Simulation summary

| Compound | Symmetry | Case | Theory | Remark | Result |
|---|---|---|---|---|---|
| AuAlTe | C2/m | at 600 K | r2SCAN+rVV10 | metallic, and in good metals electrons carry most of the heat; the lattice part leaves out scattering by electrons, so may be too high | lattice thermal conductivity (a) 2.6 W/(m K); lattice thermal conductivity (b) 2.9 W/(m K); lattice thermal conductivity (c) 1.3 W/(m K) |
| KNiP3O9 | R3 | at 600 K | r2SCAN+U | - | lattice thermal conductivity 1.8 W/(m K); isotopically pure lattice thermal conductivity 1.8 W/(m K); lattice thermal conductivity in 100 nm grains 1.6 W/(m K); lattice thermal diffusivity 0.76 mm²/s; isochoric heat capacity 2.41 MJ/(m³ K); heat capacity weighted anharmonic linewidth percent of frequency 3.8 |
| FeZr3F15 | R-3c | at 300 K | r2SCAN+U | - | lattice thermal conductivity 3.6 W/(m K); isotopically pure lattice thermal conductivity 3.6 W/(m K); lattice thermal conductivity in 100 nm grains 3.0 W/(m K); lattice thermal diffusivity 1.3 mm²/s; isochoric heat capacity 2.86 MJ/(m³ K); heat capacity weighted anharmonic linewidth percent of frequency 3.1 |
| WMoSe4 | P-6m2 | at 600 K | r2SCAN+rVV10 | - | lattice thermal conductivity 17 W/(m K); isotopically pure lattice thermal conductivity 18 W/(m K); lattice thermal conductivity in 100 nm grains 9.8 W/(m K); lattice thermal diffusivity 8.7 mm²/s; isochoric heat capacity 1.96 MJ/(m³ K); heat capacity weighted anharmonic linewidth percent of frequency 0.58 |
| MnSc2Se4 | C2/m | at 600 K | r²SCAN | - | lattice thermal conductivity 1.5 W/(m K); isotopically pure lattice thermal conductivity 1.5 W/(m K); lattice thermal conductivity in 100 nm grains 1.3 W/(m K); lattice thermal diffusivity 0.84 mm²/s; isochoric heat capacity 1.77 MJ/(m³ K); heat capacity weighted anharmonic linewidth percent of frequency 4.9 |
| Ag2CuFeO4 | P2/m | at 600 K | r2SCAN+U | - | lattice thermal conductivity 9.3 W/(m K); isotopically pure lattice thermal conductivity 9.3 W/(m K); lattice thermal conductivity in 100 nm grains 6.5 W/(m K); lattice thermal diffusivity 2.9 mm²/s; isochoric heat capacity 3.24 MJ/(m³ K); heat capacity weighted anharmonic linewidth percent of frequency 3.1 |
| LaTi(PO4)2 | C2 | at 300 K | r2SCAN+U | - | lattice thermal conductivity (a) 2.4 W/(m K); lattice thermal conductivity (b) 3.5 W/(m K); lattice thermal conductivity (c) 2.8 W/(m K) |
| argutite (GeO2) | - | at 600 K | r²SCAN | - | lattice thermal conductivity (a) 17 W/(m K); lattice thermal conductivity (b) 17 W/(m K); lattice thermal conductivity (c) 27 W/(m K) |
| monoclinic MnGeO3 | - | at 600 K | r2SCAN+U | - | lattice thermal conductivity (a) 2.7 W/(m K); lattice thermal conductivity (b) 2.4 W/(m K); lattice thermal conductivity (c) 3.5 W/(m K) |
| Cu2InGaS4 | I-4 | at 300 K | r²SCAN | - | lattice thermal conductivity 7.8 W/(m K); isotopically pure lattice thermal conductivity 7.8 W/(m K); lattice thermal conductivity in 100 nm grains 3.3 W/(m K); lattice thermal diffusivity 4.1 mm²/s; isochoric heat capacity 1.89 MJ/(m³ K); heat capacity weighted anharmonic linewidth percent of frequency 2.5 |
| Ca3NiTiO6 | R-3c | at 300 K | r2SCAN+U | - | lattice thermal conductivity 2.5 W/(m K); isotopically pure lattice thermal conductivity 2.5 W/(m K); lattice thermal conductivity in 100 nm grains 2.2 W/(m K); lattice thermal diffusivity 0.90 mm²/s; isochoric heat capacity 2.81 MJ/(m³ K); heat capacity weighted anharmonic linewidth percent of frequency 5.8 |
| CoFeAlO4 | P4122 | at 600 K | r2SCAN+U | - | lattice thermal conductivity (a) 8.1 W/(m K); lattice thermal conductivity (b) 8.1 W/(m K); lattice thermal conductivity (c) 9.0 W/(m K) |
| AgCrTeF2 | P4/mmm | at 300 K | r²SCAN | metallic, and in good metals electrons carry most of the heat; the lattice part leaves out scattering by electrons, so may be too high | lattice thermal conductivity 8.3 W/(m K); isotopically pure lattice thermal conductivity 8.4 W/(m K); lattice thermal conductivity in 100 nm grains 7.0 W/(m K); lattice thermal diffusivity 4.0 mm²/s; isochoric heat capacity 2.09 MJ/(m³ K); heat capacity weighted anharmonic linewidth percent of frequency 2.7 |
| orthorhombic VPO4 | Cmcm | at 300 K | r2SCAN+U | - | lattice thermal conductivity (a) 26 W/(m K); lattice thermal conductivity (b) 20 W/(m K); lattice thermal conductivity (c) 18 W/(m K) |
| Sr5Se4S | I4/mmm | at 300 K | r2SCAN+rVV10 | - | lattice thermal conductivity (a) 12 W/(m K); lattice thermal conductivity (b) 12 W/(m K); lattice thermal conductivity (c) 7.6 W/(m K) |
| Hf2ON2 | I4/mmm | at 600 K | r²SCAN | - | lattice thermal conductivity 12 W/(m K); isotopically pure lattice thermal conductivity 12 W/(m K); lattice thermal conductivity in 100 nm grains 7.5 W/(m K); lattice thermal diffusivity 5.4 mm²/s; isochoric heat capacity 2.20 MJ/(m³ K); heat capacity weighted anharmonic linewidth percent of frequency 3.1 |
| BaMg5Si3 | Cmcm | at 600 K | r²SCAN | - | lattice thermal conductivity (a) 1.3 W/(m K); lattice thermal conductivity (b) 0.93 W/(m K); lattice thermal conductivity (c) 1.0 W/(m K) |
| PdF3 | P321 | at 300 K | r²SCAN | - | lattice thermal conductivity 2.0 W/(m K); isotopically pure lattice thermal conductivity 2.0 W/(m K); lattice thermal conductivity in 100 nm grains 1.8 W/(m K); lattice thermal diffusivity 0.81 mm²/s; isochoric heat capacity 2.51 MJ/(m³ K); heat capacity weighted anharmonic linewidth percent of frequency 6.9 |
| IrSi3As2 | P1 | at 300 K | r²SCAN | - | lattice thermal conductivity (a) 17 W/(m K); lattice thermal conductivity (b) 20 W/(m K); lattice thermal conductivity (c) 15 W/(m K) |
| Ba3GeO5 | P4/ncc | at 300 K | r²SCAN | - | lattice thermal conductivity (a) 1.3 W/(m K); lattice thermal conductivity (b) 1.3 W/(m K); lattice thermal conductivity (c) 1.4 W/(m K) |
| MnCrF4 | P21/c | at 300 K | r2SCAN+U | - | lattice thermal conductivity (a) 4.5 W/(m K); lattice thermal conductivity (b) 3.0 W/(m K); lattice thermal conductivity (c) 2.8 W/(m K) |
| LTT Pr2NiO4 | - | at 300 K | r2SCAN+U | - | lattice thermal conductivity (a) 3.4 W/(m K); lattice thermal conductivity (b) 3.4 W/(m K); lattice thermal conductivity (c) 3.6 W/(m K) |
| CuAlTeSe | Cc | at 300 K | r²SCAN | - | lattice thermal conductivity (a) 6.5 W/(m K); lattice thermal conductivity (b) 6.1 W/(m K); lattice thermal conductivity (c) 7.1 W/(m K) |
| WO3 | P212121 | at 600 K | r²SCAN | - | lattice thermal conductivity (a) 4.3 W/(m K); lattice thermal conductivity (b) 5.3 W/(m K); lattice thermal conductivity (c) 3.0 W/(m K) |